According to DFT-PBEsol, a neutral vacant nitrogen site (next to 3 Hf and 3 Zr) in C3 Hf6 N4 Zr1 (space group No. 12) (42-atom cell, from the pure elements) has a formation energy E_f of 3.43 eV.
At the DFT-r2SCAN level, Al2 Ge1 N4 Zn1 (space group No. 111) shows a B_0 of 202 GPa.
At the DFT-r2SCAN level, Li1 O6 Sc2 Ta1 (space group No. 146) shows a V_zz at the Li nucleus of 0.164 ×10²¹ V/m², an EFG asymmetry parameter η at the Li site of 0.00, an absolute value of eQV_zz/h at the lithium nucleus of 0.159 MHz, a Li NQR frequency ν_NQR (highest line) of 0.079 MHz, a V_zz at the Ta nucleus of 13.3 ×10²¹ V/m² and an EFG asymmetry parameter η at the Ta site of 0.00.
According to DFT-r2SCAN, Cu4 In1 La2 Zn3 (space group No. 115) has an absolute value of eQV_zz/h at the indium nucleus of 82.6 MHz and an In NQR frequency ν_NQR (highest line) of 13.8 MHz.
At the DFT-r2SCAN level, Ir1 Mg1 Pt1 Zr1 (space group No. 216) shows a CIELAB lightness L* of 69, a color coordinate a* of 7, a b* of 0.00 and a C* (CIELAB color) of 7.
At the DFT-r2SCAN level, Au3 Ba2 Mg1 (space group No. 69) shows a ρ × λ (worst axis) of 25.6 ×10⁻¹⁶ Ω m².
According to DFT-r2SCAN, Dy1 Ni1 P1 (space group No. 194) has a Dy 5d projected DOS at the Fermi level (states/eV per Dy atom) of 0.67, a Ni 3d projected DOS at the Fermi level (states/eV per Ni atom) of 0.35 and a P 3p projected DOS at the Fermi level (states/eV per P atom) of 0.17.
According to r2SCAN+rVV10, K2 Pu2 S6 Sn1 (space group No. 12) has a mean Bader charge on potassium atoms of 0.82 e, a mean Bader charge on plutonium atoms of 1.83 e, a mean Bader charge on tin atoms of 1.67 e and a mean Bader charge on sulfur atoms of -1.16 e.
According to r2SCAN+rVV10, Ti3Bi (space group Pm-3n) has an electronic density of states near the Fermi level (within about 0.2 eV) of 1.696 states/eV per atom.
At the TM level, Be1 Cd1 Ge1 O4 (space group No. 82) shows a hole conductivity effective mass (directional harmonic mean) of 1.894 m₀.
According to DFT-r2SCAN, CaMgSi (calcium magnesium silicide) (space group No. 62) has a F_vib(50 K) of 38 meV/atom, a F_vib(100 K) of 36 meV/atom, a F_vib(200 K) of 22 meV/atom, a F_vib(298 K) of -2 meV/atom, a F_vib(600 K) of -117 meV/atom and a F_vib(1000 K) of -329 meV/atom.
According to r2SCAN+rVV10, K4CeAc3S8 (space group R-3m) has a calculated E_g (with SOC) of 1.00 eV.
According to LAK, Ge1 Sb4 Se7 (space group No. 164) (at 4 GPa) (remark: doubtful: the gap is so narrow that the bands may be crossed or inverted) has a calculated smallest valence-to-conduction band gap at the same k-point of 0.051 eV.
According to DFT-r2SCAN, C1 Co2 Hf1 Si1 (space group No. 63) has an absolute value of eQV_zz/h at the cobalt nucleus of 33.6 MHz, a Co NQR frequency ν_NQR (highest line) of 7.21 MHz, a V_zz at the Si nucleus of 2.74 ×10²¹ V/m², an EFG asymmetry parameter η at the Si site of 0.17, a V_zz at the C nucleus of -1.57 ×10²¹ V/m² and an EFG asymmetry parameter η at the C site of 0.97.
According to r2SCAN+rVV10, La5SnSe4 (space group I4/m) has a B_0 of 68 GPa.
According to DFT-r2SCAN, α-quartz-type GaAsO4 (space group P3121) has an energy above the hull (EAH) of 0.0 meV/atom, a cohesive energy per atom of 4.50 eV per atom and a mass per unit volume of 4.20 g/cc. Measurements on it find a density of 4.2 g/cm³ (hexagonal).
At the r2SCAN+rVV10 level, I1 Pa1 S2 (space group No. 59) (at 300 K) shows a lattice contribution to the thermal conductivity parallel to a of 6.2 W/(m K), a phonon thermal conductivity along b of 4.3 W/(m K) and a lattice thermal conductivity along [001] of 0.99 W/(m K).
At the DFT-r2SCAN level, Au1 H6 Rb3 (space group No. 139) shows an in-plane electron effective mass m*_ab of 0.29 m₀ and a c-axis electron effective mass of 1.6 m₀.
According to DFT-r2SCAN, CaZn(AsO4)F (space group C2/c) has a hydrostatic pressure coefficient of the energy gap of 35.8 meV/GPa, a calculated ∂E_g/∂(ln V) of -3.29 eV, a calculated derivative of the smallest direct gap with respect to ln V of -4.16 eV and a bulk modulus B of 91.8 GPa.
At the DFT-r2SCAN level, CaWO4 (space group P2/c) shows a specific heat capacity at constant volume c_V (T = 298 K) of 0.387 J/g·K.
At the DFT-r2SCAN level, Fe4 Pb2 W1 (space group No. 72) shows an enthalpy of formation of 0.52 eV per atom.
At the r2SCAN+rVV10 with HSE06 band edges level, a vacant selenium site in Cu2 Hg1 Se2 Si1 Te2 (space group No. 5) shows a no. of unpaired electrons for defect charge 0 of 0.00 and a no. of unpaired electrons for defect charge -1 of 1.
At the r2SCAN+rVV10 level, Ac2 Br3 N1 (space group No. 72) shows an energy above the hull (EAH) of 0.0 meV/atom, a cohesive energy per atom of 5.04 eV per atom, a mass per unit volume of 6.63 g/cc and a heat of formation with spin-orbit effects included of -2.211 eV per atom.
According to AM05, 1T-vanadium diselenide (remark: it relaxed far from the starting structure) has a lattice constant a of 3.263 Å and a lattice parameter c of 7.388 Å. Experiment gives VSe2 (P-3m1) a = 3.36, c = 6.09 Å (1T).
According to DFT-r2SCAN, Ca3 Te4 Y1 (space group No. 12) has a B_0 of 46 GPa.
According to DFT-HSE06, double perovskite Sr2AlTaO6 (space group Fm-3m) (-1% uniaxial strain along [110]) has a calculated bandgap of 4.74 eV.
According to r2SCAN+U, La1 Ni1 O6 Ra1 Ru1 (space group No. 82) has a La 5d electron count per atom (filled states) of 1.1, a mean energy of the filled lanthanum 5d states measured from the valence band edge of -3.21 eV, a La 4f electron count per atom (filled states) of 0.2, a mean energy of the filled lanthanum 4f states measured from the valence band edge of -2.30 eV, a Ni 3d electron count per atom (filled states) of 8.2 and a mean energy of the filled nickel 3d states measured from the valence band edge of -3.41 eV.
At the r2SCAN shifted to the HSE06 gap level, Na1 Np1 O6 Ra2 (space group No. 225) shows a zero-frequency electronic refractive index of 1.99, an optical permittivity ε_opt of 3.97, a real part of the complex refractive index at 589 nm of 2.04, a reciprocal dispersive power of 25, a direct absorption onset at α = 1 μm⁻¹ of 3.75 eV and a calculated absorption edge offset above E_g of 0.65 eV.
According to DFT-r2SCAN, Ni3 Sn4 (space group No. 12) has a density of states at the Fermi level with spin-orbit coupling of 0.40 per eV per atom.
At the DFT-r2SCAN level, Ba1 P2 Rh1 Ti1 (space group No. 119) shows a distance between the nearest rhodium and phosphorus atoms of 2.43 Å, a distance between the nearest titanium and phosphorus atoms of 2.43 Å and a distance between the nearest barium and phosphorus atoms of 3.40 Å.
According to PET-OMat-S (machine-learned potential), Ti2GaN (space group R-3m) has a C44 of 81.01 GPa, a Voigt-Reuss-Hill Poisson ratio ν_VRH of 0.253, a longitudinal acoustic velocity (polycrystalline average) of 6.691 km s⁻¹, a v_t (polycrystal) of 3.846 km s⁻¹ and an elastic Debye temperature θ_D of 538.1 K.
At the DFT-r2SCAN level, As1 K2 Li4 P1 (space group No. 25) shows an average volume per atom of 22.5 Å3/atom.